* TiV₆Mo₂ in C2/m: r²SCAN elastic shear modulus 48.7 GPa, elastic modulus 132 GPa, Poisson's ratio (μ) 0.36, density ρ 7.09 g/cm³, bulk modulus under hydrostatic loading 158 GPa
* YScO₂(O₂) in P1̄: r²SCAN density ρ 4.68 g/cm³, E_hull (compound itself excluded from the hull) 64 meV atom⁻¹
* Na2MgSnCl6 in R3: WC atomic volume 25 Å³ per atom
* BeGa2ThN4 in P3121: r²SCAN elastic shear modulus 98 GPa, elastic modulus 249 GPa
* Au3Sb in Pm-3m: r²SCAN nearest-neighbour Au–Au distance 3.02 Å, shortest Au–Sb bond length 3.02 Å
* BaAgBSe₃ in C2/m: r2SCAN+rVV10 electron effective mass 0.54 m0
* quartz-type BPO₄ in P3₁21, conduction electrons: HSE06 + SOC Seebeck coefficient at 600 K and a carrier concentration of 1e+18 cm⁻³ -506 μV/K, Seebeck coefficient at 600 K and a carrier concentration of 1e+19 cm⁻³ -310 μV/K, Seebeck coefficient at 600 K and a carrier concentration of 1e+20 cm⁻³ -134 μV/K
* Pa₁₅TiN₁₆ in Im3̄m: r²SCAN atomic volume 15 Å³ per atom
* rhombohedral Po, (101̄1) face, 13.1 Å thick film: HSE (remark: doubtful: it includes the strain energy of another functional's geometry) γ_surf 0.2 J/m^2
* Mn₄Co₅Ni in P4/mmm, neutral Ni vacancy, 40-site supercell, all Δμ = 0 relative to the elemental phases: r2SCAN+rVV10 (remark: doubtful: it includes the strain energy of another functional's geometry) ΔEf 2.2 eV
* non-crystalline Ga₂₀Ge₃₄Se₁₆Te₃₀: r2SCAN+rVV10 (remark: a learned potential made the glass; its conductivities tend to be high) glass-limit thermal conductivity at 300 K from Cahill's formula 0.37 W/(m·K), glass-limit thermal conductivity from Cahill's formula for T ≫ ΘD 0.38 W/(m·K), longitudinal wave velocity 2.95 km s⁻¹, shear wave speed 1.68 km s⁻¹
* RbNa₂MnS₄ in I4̄2m: r2SCAN+rVV10 mh (∥ ab) 6.3 m0, mh* (∥ c) 19 m0